The (100) face of Nb2Pd (Fmmm) (3.6 Å thick film) was studied in PBEsol+DMFT, where its linear specific heat coefficient γ equals 11.280 mJ/(mol K²).
BaTiTeO6 (P-31c) was studied in DFT-r2SCAN, where its lattice vibrational entropy at 50 K equals 18.9 J/(mol K), its lattice vibrational entropy at 100 K equals 54.0 J/(mol K), its lattice vibrational entropy at 200 K equals 123.3 J/(mol K), its lattice vibrational entropy at 298 K equals 183.6 J/(mol K), its lattice vibrational entropy at 600 K equals 315.9 J/(mol K) and its lattice vibrational entropy at 1000 K equals 424.8 J/(mol K).
Within r²SCAN+rVV10, amorphous Hf26.1Mg12.9O53.1N7.9 (remark: a learned potential made the glass) is found to have a S_vib(300 K) of 2.35 k_B per atom and a zero-point energy of 68.5 meV/atom.
Within DFT-r2SCAN, Sm2Co15Ga2 (R-3m) is found to have a convex hull distance ΔE_hull of 83 meV/atom, a density of states at the Fermi level of 0.65 per eV per atom, a Sommerfeld constant without mass enhancement of 29.3 mJ/(mol K²), a crystal density of 8.87 g/cm3 and a net magnetic moment excluding 4f moments of 23.81 μB per formula unit.
Within r²SCAN+rVV10, Ag8BiTe6 (R-3) is found to have a convex hull distance ΔE_hull of 39 meV/atom, a cohesive energy (E_coh) of 2.93 eV/atom, a density of states at the Fermi level of 0.47 per eV per atom, a Sommerfeld constant without mass enhancement of 16.5 mJ/(mol K²), a crystal density of 7.94 g/cm3 and a spin-orbit-corrected formation energy per atom of -0.058 eV/atom.
The (110) surface of TaNb2Al (P4/mmm) (4.8 Å film) was studied in PBEsol+DMFT, where its linear specific heat coefficient γ equals 12.092 mJ/(mol K²).
Within DFT-r2SCAN, TaP (I41md) is found to have a Cv(50 K) of 7.6 J/(mol K), a Cv(100 K) of 21.2 J/(mol K), a Cv(200 K) of 37.0 J/(mol K), a Cv(298 K) of 43.2 J/(mol K), a Cv(600 K) of 48.0 J/(mol K) and a Cv(1000 K) of 49.2 J/(mol K).
Within r²SCAN+rVV10, Y4SnSbN (Cmcm) is found to have a convex hull distance ΔE_hull of 82 meV/atom, a cohesive energy (E_coh) of 5.32 eV/atom, a density of states at the Fermi level of 0.43 per eV per atom, a Sommerfeld constant without mass enhancement of 7.14 mJ/(mol K²), a crystal density of 5.88 g/cm3 and a spin-orbit-corrected formation energy per atom of -1.255 eV/atom.
Within DFT-r2SCAN, Y2Ni6B (Fm-3m) is found to have a convex hull distance ΔE_hull of 80 meV/atom, a cohesive energy (E_coh) of 5.06 eV/atom, a density of states at the Fermi level of 0.29 per eV per atom, a Sommerfeld constant without mass enhancement of 6.21 mJ/(mol K²) and a crystal density of 7.65 g/cm3.
SrCr2F6 (C2/m) was studied in r²SCAN+U, where its Cv(50 K) equals 50.4 J/(mol K), its Cv(100 K) equals 108.9 J/(mol K), its Cv(200 K) equals 171.0 J/(mol K), its Cv(298 K) equals 196.2 J/(mol K), its Cv(600 K) equals 216.9 J/(mol K) and its Cv(1000 K) equals 221.4 J/(mol K).
In experiments on Cr2GeC (Cr2AlC type, P63/mmc), the band gap is 0 eV (a metal, no gap) and the Sommerfeld coefficient is 26.12 mJ/(mol K²) (specific heat). Within r²SCAN+DMFT at 600 K with a fixed double counting, paramagnetic, MAX-phase Cr2GeC (double counting: fixed, bands: r2scan, kelvin: 600) is found to have a charge gap of the paramagnetic DMFT solution of 0.0 eV, a DFT+DMFT mass enhancement factor of 1.42, a γ_DMFT per f.u. of 10.7 mJ/(mol K²), a max. long-lived local moment mz (DMFT, PM phase) of 0.38 μB and a largest DMFT instantaneous on-site magnetic moment (z component) of 1.95 μB.
Within r²SCAN+U, LiMnFeF6 (P321) is found to have a Cv(50 K) of 29.7 J/(mol K), a Cv(100 K) of 87.3 J/(mol K), a Cv(200 K) of 160.2 J/(mol K), a Cv(298 K) of 189.9 J/(mol K), a Cv(600 K) of 215.1 J/(mol K) and a Cv(1000 K) of 220.5 J/(mol K).